First-principles data

[r²SCAN] indium silicide (In5Si2) [P3m1, no. 156]: total magnetic moment per formula unit = 0.00 μB
[LDA] MnFePtNi9 intermetallic [Amm2, no. 38] (remark: another spin order may be lower): net magnetic moment = 11.07 μB per formula unit
[LDA] AgFe2SbTe4 [Fmm2, no. 42] (remark: not the ground state): total spin moment = 6.40 μB/formula unit
[PBEsol] Ti5MoAl2 intermetallic [P-4m2, no. 115]: magnetic moment per formula unit = 0.00 μB
[r²SCAN] TiNbAl [P63/mmc]: magnetic moment = 0.00 μB/formula unit
[r2SCAN+D4] arsenic(II) sulfide [C2/c, no. 15]: total magnetic moment = 0.00 μB/formula unit
[r²SCAN] CaIrP [I41md]: magnetic moment = 0.00 μB per formula unit
[PBE] calcium iron boride (CaFe4B4) [P42/n, no. 86]: total magnetic moment per formula unit = 0.00 Bohr magnetons
[r²SCAN] NaCoIO6 [P312, no. 149]: magnetic moment = 1.00 μB per formula unit
[PBEsol] Rh3Co intermetallic [Pm-3m, no. 221]: net magnetic moment = 2.68 μB/formula unit
[r²SCAN] strontium hafnium tantalum nitride (Sr3Hf2Ta2N8) [C2/m, no. 12]: magnetic moment = 0.00 μB per formula unit
[r²SCAN] cesium hafnium fluoride (CsHfF5) [Pnma, no. 62]: total magnetic moment = 0.00 μB/formula unit